First-principles data

compound; symmetry; case; theory; result
ordered LiGaSe1.5Te0.5; C2, No. 5; -; SevenNet-0 (machine-learned potential); volume 25.6 Å³ per atom
TiNbAlC; P-6m2, No. 187; -; DFT-r2SCAN; "magnitude of C_Q(Nb) 36.2 MHz; highest Nb NQR frequency 6.04 MHz; principal component of the electric field gradient at the carbon site 0.14 ×10²¹ V/m²; EFG asymmetry (C) 0.00"
MgHgBeS3; Imm2; -; DFT-r2SCAN; volume 20.6 Å³ per atom
Ge2Si2C; Imm2, No. 44; B_Si (site 1 of 4), 1/20 substitution; HSEsol; electronic DOS in a window of about ±0.4 eV centered on the Fermi energy 0.074 states/eV per atom
Cs3Ce3ThTe8; R-3m, No. 166; -; r²SCAN+rVV10; magnetization 0.053 T
La2Rh5Zn2Bi; P4/mbm; -; DFT-r2SCAN; "lightness (L*) 77; a* coordinate in CIELAB color space -1; b* 4; chroma C* 4"
MnGa2Al6; P-62m, No. 189; -; DFT-r2SCAN; "maximum local moment m_max 2.82 μB; magnetization 0.22 T; abs((N_↑ − N_↓)/(N_↑ + N_↓)) at E_F 0.00 %; lowest energy among non-FM spin configurations, referenced to FM 42 meV per magnetic atom"
Sc3Ir4In; R-3m, No. 166; -; DFT-r2SCAN; "elastic stiffness C11 317 GPa; elastic stiffness C12 126 GPa; elastic stiffness C13 118 GPa; elastic stiffness C33 320 GPa; elastic stiffness C44 89.0 GPa; elastic stiffness C14 -10.9 GPa"
HgGa2Si6Se2; P-3m1, No. 164; start: r²SCAN; GW (G0W0 from r²SCAN); calculated band-gap energy 1.69 eV
In3P2As; C222; -; r²SCAN+SOC; volume 26.6 Å³ per atom
In4AsP3; P-43m; O on P's site; r²SCAN+rVV10 with HSE06 band edges; "unpaired electron count at charge +1 0.00; unpaired electron count at charge 0 1; unpaired electron count at charge -1 0.00"
Mg5Hf3; I4/mmm, No. 139; -; MACE-MPA-0 (machine-learned potential); "Hill-averaged shear modulus G_H 31.00 GPa; Hill-averaged Young's modulus 80.09 GPa; C11 78.79 GPa; C12 62.50 GPa; C13 52.55 GPa; C33 84.81 GPa"
K2ScRuO6; Fm-3m, No. 225; Sr_K, 1/8 substitution; PBEsol+DMFT; "largest long-lived d-shell local moment in the paramagnetic state 0.493 μB; max. instantaneous d moment 1.763 μB"
Y3AlN; Pm-3m, No. 221; -; DFT-r2SCAN; formation energy from the elements -1.06 eV atom⁻¹
Sr2SiSe2S2; P21/m; -; r²SCAN+rVV10; effective mass of electrons 0.66 m_e
SeO2; Aea2; -; DFT (LDA); lowest zone-centre optic mode frequency (negative when imaginary) -47.89 cm-1